## CaPdScO4 [C2/c]
r2SCAN meta-GGA results
energy above hull (E_hull): 91 meV atom⁻¹
E_coh per atom: 5.54 eV atom⁻¹
density: 4.80 g/cm³

## Cu3PdBr8 [C2/m]
r2SCAN+U+rVV10 results
energy above hull (E_hull): 9 meV atom⁻¹
density: 5.05 g/cm³

## Pb2NbO2(SeO3)2Br [P2_1]
r2SCAN meta-GGA results
energy above hull (E_hull): 0.0 meV atom⁻¹
E_coh per atom: 4.48 eV atom⁻¹
density: 6.08 g/cm³
ΔHf (incl. SOC): -1.488 eV atom⁻¹

## Tl3TbAs2O6 [P-3m1]
r2SCAN meta-GGA results
remark: 4f levels left out
energy above hull (E_hull): 17 meV atom⁻¹
density: 7.60 g/cm³
ΔHf (incl. SOC): -1.664 eV atom⁻¹